Simulation summary

r2SCAN with spin–orbit coupling gives CaAu₂SnS₄ (I222) a thermoelectric power of the undoped crystal at 900 K with density-of-states scattering of -348 μV/K.
r2SCAN gives MgTaPt2 (Pmm2) a total EPC strength λ of 0.765 and a mean free path of electrons at 300 K of 5.151 nm.